{"formula": "Mg3ZnO4", "sg": "Pm-3m", "xc": "PET-OMAD-S+D3(BJ) (machine-learned potential)", "unit cell volume [Å³]": 73.96, "number of atoms in the cell": 8}
{"formula": "LiLu2O2N", "sg": "P-3m1", "xc": "DFT-r2SCAN", "unit cell volume (6 atoms) [Å³]": 72.78, "volume per atom [Å³]": 12.13}
{"formula": "Rb2PdH6", "sg": "Fm-3m", "xc": "PET-OMat-S+D3(BJ) (machine-learned potential)", "unit cell volume (Z = 4) [Å³]": 595.6, "volume per atom [Å³]": 16.54}
{"formula": "rhombohedral InGaMgSe4", "sg": "No. 160", "xc": "SCAN+rVV10", "unit cell volume (hexagonal axes, 21 atoms) [Å³]": 533.8}
{"formula": "tetragonal Pt4Ni6LiAu", "sg": "No. 139", "xc": "DFT-PBEsol", "unit cell volume [Å³]": 304.9, "number of atoms in the cell": 24}
{"formula": "trigonal TaCoCr", "sg": "No. 156", "xc": "MACE-MPA-0 (machine-learned potential)", "unit cell volume [Å³]": 40.90, "number of atoms in the cell": 3}
{"formula": "orthorhombic VNiAs", "sg": "No. 62", "xc": "DFT-PBE", "unit cell volume (12 atoms) [Å³]": 157.2}
{"formula": "Rb2AgScI6", "sg": "Fm-3m", "xc": "r2SCAN+rVV10", "unit cell volume [Å³]": 1592, "number of formula units Z": 4}
{"formula": "tetragonal Mg2PdPt", "sg": "No. 139", "xc": "DFT-r2SCAN", "unit cell volume [Å³]": 124.3, "number of atoms in the cell": 8}
{"formula": "monoclinic Sc3In2AlN6", "sg": "No. 10", "xc": "PET-OMat-S+D3(BJ) (machine-learned potential)", "unit cell volume [Å³]": 134.9, "number of formula units Z": 1, "volume per atom [Å³]": 11.24}
{"formula": "trigonal TiW3Co8", "sg": "No. 156", "xc": "PET-OMat-S (machine-learned potential)", "unit cell volume [Å³]": 144.7, "number of atoms in the cell": 12}
{"formula": "PtF4", "sg": "I41md", "xc": "DFT (LDA)", "unit cell volume (Z = 4) [Å³]": 236.1}
{"formula": "tetragonal SrMg5P4", "sg": "No. 119", "xc": "LAK", "unit cell volume (20 atoms) [Å³]": 446.6}
{"formula": "rhombohedral LuHfFe3Co", "sg": "No. 160", "xc": "DFT-r2SCAN", "unit cell volume (hexagonal axes) [Å³]": 267.8, "number of atoms in the cell": 18}
{"formula": "triclinic AuAlWO6", "sg": "No. 1", "xc": "DFT-r2SCAN", "unit cell volume (18 atoms) [Å³]": 217.3, "volume per atom [Å³]": 12.07}
{"formula": "rhombohedral RuAg", "sg": "No. 166", "xc": "DFT-PBEsol", "unit cell volume (hexagonal axes, 6 atoms) [Å³]": 89.01, "volume per atom [Å³]": 14.83}
{"formula": "NbSnS2Se2", "sg": "C2/m", "xc": "r2SCAN+D3(BJ)", "unit cell volume [Å³]": 282.0, "number of atoms in the cell": 12}
{"formula": "orthorhombic MnRu3Co2", "sg": "No. 38", "xc": "DFT-r2SCAN", "remark": "doubtful: a missing or small moment may come from starting with too little spin, or none", "unit cell volume [Å³]": 143.5, "number of formula units Z": 2}
{"formula": "AgSn2", "sg": "Pnnm", "xc": "DFT-r2SCAN", "unit cell volume (6 atoms) [Å³]": 153.6, "volume per atom [Å³]": 25.60}
{"formula": "monoclinic Ag2HgTcF8", "sg": "No. 10", "xc": "DFT-r2SCAN", "unit cell volume (12 atoms) [Å³]": 190.2}
{"formula": "cubic SrNpF6", "sg": "No. 225", "xc": "DFT-r2SCAN", "unit cell volume [Å³]": 771.5, "number of atoms in the cell": 32}
{"formula": "hexagonal NbMoSe4", "sg": "No. 187", "xc": "GFN1-xTB (tight binding)", "unit cell volume (6 atoms) [Å³]": 112.7}
{"formula": "orthorhombic Sc2SiSb", "sg": "No. 63", "xc": "DFT-PBEsol", "unit cell volume (Z = 4) [Å³]": 334.6}
{"formula": "tetragonal NdMnSbO", "sg": "No. 129", "xc": "DFT-r2SCAN", "unit cell volume (8 atoms) [Å³]": 167.4, "volume per atom [Å³]": 20.93}